* Pt<sub>4</sub>Au in Immm, No. 71: r²SCAN small-sphere absorption in water over the 400–700 nm range 13 μm²/μm³, small-sphere absorption in water over the 700–1350 nm range 2.1 μm²/μm³
* Sr2NiSn2 in C2/m: r²SCAN small-sphere absorption in water over the 400–700 nm range 21 μm²/μm³, small-sphere absorption in water over the 700–1350 nm range 7.8 μm²/μm³
* Pd<sub>9</sub>PtAl<sub>2</sub> in P4/mmm, No. 123: r²SCAN small-sphere absorption in water over the 400–700 nm range 17 μm²/μm³, small-sphere absorption in water over the 700–1350 nm range 3.3 μm²/μm³
* Ni<sub>3</sub>Ge<sub>2</sub> in Pmma, No. 51: r²SCAN small-sphere absorption in water over the 400–700 nm range 21 μm²/μm³, small-sphere absorption in water over the 700–1350 nm range 4.4 μm²/μm³
* Ba2Pd17 in R-3m: r²SCAN small-sphere absorption in water over the 400–700 nm range 20 μm²/μm³, small-sphere absorption in water over the 700–1350 nm range 4.9 μm²/μm³
* Sc<sub>2</sub>Pt<sub>2</sub>Ga<sub>3</sub>Sn in Cm, No. 8: r²SCAN small-sphere absorption in water over the 400–700 nm range 13 μm²/μm³, small-sphere absorption in water over the 700–1350 nm range 4.5 μm²/μm³
* Mg<sub>4</sub>Zn<sub>3</sub>Sn in P4/mmm, No. 123: r²SCAN small-sphere absorption in water over the 400–700 nm range 8.1 μm²/μm³, small-sphere absorption in water over the 700–1350 nm range 1.9 μm²/μm³
* Ba<sub>3</sub>Ga<sub>2</sub>Sb<sub>4</sub> in C2/m, No. 12: r²SCAN+rVV10 small-sphere absorption in water over the 400–700 nm range 11 μm²/μm³, small-sphere absorption in water over the 700–1350 nm range 3.4 μm²/μm³
* La<sub>2</sub>Zn<sub>2</sub>Ga in C2/m, No. 12: r²SCAN small-sphere absorption in water over the 400–700 nm range 17 μm²/μm³, small-sphere absorption in water over the 700–1350 nm range 5.0 μm²/μm³
* Zr<sub>2</sub>Fe<sub>12</sub>P<sub>7</sub> in P-6, No. 174: r²SCAN small-sphere absorption in water over the 400–700 nm range 11 μm²/μm³, small-sphere absorption in water over the 700–1350 nm range 3.5 μm²/μm³
* LaMg<sub>6</sub>In<sub>6</sub> in Immm, No. 71: r²SCAN small-sphere absorption in water over the 400–700 nm range 9.4 μm²/μm³, small-sphere absorption in water over the 700–1350 nm range 2.9 μm²/μm³
* SrAu<sub>2</sub>Ga<sub>2</sub>Sn in P-3m1, No. 164: r²SCAN small-sphere absorption in water over the 400–700 nm range 15 μm²/μm³, small-sphere absorption in water over the 700–1350 nm range 2.4 μm²/μm³
* CrN in F-43m, No. 216: r²SCAN small-sphere absorption in water over the 400–700 nm range 19 μm²/μm³, small-sphere absorption in water over the 700–1350 nm range 4.9 μm²/μm³
* Ti<sub>3</sub>TaGa<sub>2</sub>C<sub>2</sub> in P3m1, No. 156: r²SCAN small-sphere absorption in water over the 400–700 nm range 12 μm²/μm³, small-sphere absorption in water over the 700–1350 nm range 5.1 μm²/μm³
* Cu<sub>2</sub>ZnGeTe<sub>3</sub>S in Cm, No. 8: r²SCAN+rVV10 small-sphere absorption in water over the 400–700 nm range 7.2 μm²/μm³, small-sphere absorption in water over the 700–1350 nm range 4.0 μm²/μm³
* YMgSi<sub>2</sub> in Pnma, No. 62: r²SCAN small-sphere absorption in water over the 400–700 nm range 12 μm²/μm³, small-sphere absorption in water over the 700–1350 nm range 5.2 μm²/μm³
* Pd9Ga2Bi in P4/mmm: r²SCAN small-sphere absorption in water over the 400–700 nm range 12 μm²/μm³, small-sphere absorption in water over the 700–1350 nm range 2.7 μm²/μm³
* La<sub>2</sub>Cu<sub>2</sub>Al in P4/mbm, No. 127: r²SCAN small-sphere absorption in water over the 400–700 nm range 18 μm²/μm³, small-sphere absorption in water over the 700–1350 nm range 5.6 μm²/μm³
* LaNi<sub>3</sub>Cu<sub>2</sub> in P6/mmm, No. 191: r²SCAN small-sphere absorption in water over the 400–700 nm range 17 μm²/μm³, small-sphere absorption in water over the 700–1350 nm range 3.9 μm²/μm³
* NiRh<sub>4</sub>Al<sub>5</sub> in P4/mmm, No. 123: r²SCAN small-sphere absorption in water over the 400–700 nm range 19 μm²/μm³, small-sphere absorption in water over the 700–1350 nm range 7.1 μm²/μm³
* Sr<sub>2</sub>Au<sub>5</sub>Si<sub>3</sub> in Ibam, No. 72: r²SCAN small-sphere absorption in water over the 400–700 nm range 26 μm²/μm³, small-sphere absorption in water over the 700–1350 nm range 5.2 μm²/μm³
* SrCaPdSi<sub>3</sub> in Fmmm, No. 69: r²SCAN small-sphere absorption in water over the 400–700 nm range 14 μm²/μm³, small-sphere absorption in water over the 700–1350 nm range 8.2 μm²/μm³
* Y4Mg5Ag in C2/m: r²SCAN small-sphere absorption in water over the 400–700 nm range 22 μm²/μm³, small-sphere absorption in water over the 700–1350 nm range 6.5 μm²/μm³
* RaNbO3 in Pm-3m: r²SCAN small-sphere absorption in water over the 400–700 nm range 3.9 μm²/μm³, small-sphere absorption in water over the 700–1350 nm range 52 μm²/μm³